Crystal, Symmetry, System, Method, Result
rhombohedral Co3La, R-3m, "j: 0.78, double counting: fixed, kelvin: 600", "PBEsol+DMFT at 600 K with J = 0.78 eV and a fixed double counting, paramagnetic", DMFT bandgap Eg in the PM phase 0.0 eV; DMFT mass renormalization 2.2; DMFT-calculated electronic heat capacity coefficient per f.u. 68.3 mJ/(mol K²); largest persistent on-site moment along one axis in the paramagnetic DMFT solution 0.8 μB; maximum DMFT instantaneous local moment √⟨m_z²⟩ 1.58 μB
hexagonal VK6AsTe3, P6_3mc, "double counting: following, kelvin: 600", "PBEsol+DMFT at 600 K, paramagnetic", DMFT bandgap Eg in the PM phase 0.4 eV; largest persistent on-site moment along one axis in the paramagnetic DMFT solution 2.3 μB; maximum DMFT instantaneous local moment √⟨m_z²⟩ 2.64 μB